formula & symmetry & method & result \\
\hline
La2ScPt3Ge4 & P-4m2 & DFT (r2SCAN) & field gradient Vzz (La) 5.91 ×10²¹ V/m²; field gradient's asymmetry (La) 0.42; quadrupole coupling size (La) 29.4 MHz; highest NQR line (La) 6.19 MHz; field gradient Vzz (Sc) 0.06 ×10²¹ V/m²; field gradient's asymmetry (Sc) 0.00 \\
La-In-Al compound LaInAl & Immm & DFT (r2SCAN) & field gradient Vzz (La) 2.20 ×10²¹ V/m²; field gradient's asymmetry (La) 0.07; quadrupole coupling size (La) 11.0 MHz; highest NQR line (La) 2.35 MHz; field gradient Vzz (In) -2.47 ×10²¹ V/m²; field gradient's asymmetry (In) 0.84 \\
CdRbAsCl6 & P312 & r2SCAN+rVV10 & field gradient Vzz (Rb) -2.41 ×10²¹ V/m²; field gradient's asymmetry (Rb) 0.00; quadrupole coupling size (Rb) 7.79 MHz; highest NQR line (Rb) 3.90 MHz; field gradient Vzz (Cd) 1.00 ×10²¹ V/m²; field gradient's asymmetry (Cd) 0.00 \\
yttrium aluminum selenide Y3AlSe2 & Immm & r2SCAN+rVV10 & field gradient Vzz (Al) 2.67 ×10²¹ V/m²; field gradient's asymmetry (Al) 0.40; quadrupole coupling size (Al) 9.45 MHz; highest NQR line (Al) 2.75 MHz; field gradient Vzz (Se) -0.56 ×10²¹ V/m²; field gradient's asymmetry (Se) 0.40 \\
sodium copper fluoride NaCu3F6 & Cmmm & r2SCAN+U & field gradient Vzz (Na) -0.79 ×10²¹ V/m²; field gradient's asymmetry (Na) 0.27; quadrupole coupling size (Na) 1.99 MHz; highest NQR line (Na) 1.01 MHz \\
NpRbTeSe & R3m & r2SCAN+rVV10 & field gradient Vzz (Rb) -4.83 ×10²¹ V/m²; field gradient's asymmetry (Rb) 0.00; quadrupole coupling size (Rb) 15.6 MHz; highest NQR line (Rb) 7.80 MHz; field gradient Vzz (Te) 3.12 ×10²¹ V/m²; field gradient's asymmetry (Te) 0.41 \\
SrLaAu2 & P4/mmm & DFT (r2SCAN) & field gradient Vzz (Sr) -1.56 ×10²¹ V/m²; field gradient's asymmetry (Sr) 0.00; quadrupole coupling size (Sr) 11.5 MHz; highest NQR line (Sr) 1.92 MHz; field gradient's asymmetry (La) 0.00 \\
palladium gallium sulfide Pd3Ga2S2 & R-3m & DFT (r2SCAN) & field gradient Vzz (S) 1.67 ×10²¹ V/m²; field gradient's asymmetry (S) 0.00; quadrupole coupling size (S) 2.80 MHz; highest NQR line (S) 1.40 MHz \\